Calculated properties

compound	symmetry	theory	Bader volume averaged over N sites [Å³]	Bader volume averaged over H sites [Å³]	Bader volume averaged over Cu sites [Å³]	Bader volume averaged over C sites [Å³]	Bader volume averaged over O sites [Å³]
triclinic C26H30Cu2N4O10	P-1	r2SCAN+rVV10	13.7	6.1	9.3	8.5	15.5